First-principles data

compound  space group  case  functional  remark  result
CdPb4S3Se2  I4/mmm, #139  -  DFT-PBEsol  doubtful  hole mass (harmonic mean over directions) 0.257 m_e
β-beryllium oxide  -  under biaxial strain of +1% in the (100) plane  DFT (r2SCAN)  -  hole mass (harmonic mean over directions) 1.225 m_e; median energy of the optical transitions 15.03 eV; energy relative to the unstrained cell 1.742 meV/atom; mean in-plane stress, positive in tension 4.282 GPa
MgZn5S4Te2  Cm  -  r²SCAN+rVV10  doubtful  hole mass (harmonic mean over directions) 0.524 m_e
CsRbTlInTe2  Pm, #6  -  GAM  -  hole mass (harmonic mean over directions) 1.161 m_e
In4AlP4As  Imm2, #44  -  DFT (LDA)  -  hole mass (harmonic mean over directions) 0.119 m_e
AgCuAlGaSe2Te2  C2, #5  superlattice with 1/1 periodicity  mBJ  doubtful  hole mass (harmonic mean over directions) 0.439 m_e
C18H8B2N4O4  P-1, #2  P = 3 GPa  rVV10  doubtful  hole mass (harmonic mean over directions) 0.893 m_e
BiSc3Te6  R3m, #160  -  rVV10  doubtful: the gap is so narrow that the bands may be inverted  hole mass (harmonic mean over directions) 0.678 m_e